Calculated properties

## wurtzite GaN in P63mc, Be on Ga's site next to interstitial F
HSE results
remark: Be_Ga–F_i(+1) can rearrange into a lower defect; Be_Ga–F_i can rearrange into a lower defect; shallow levels aren't counted
maximum stable charge: 1 e

## MnGa(001) [P4/mmm]/dicobalt silicide (001) [Pnma]
r2SCAN+rVV10 results
closest atomic contact across the interface: 2.31 Å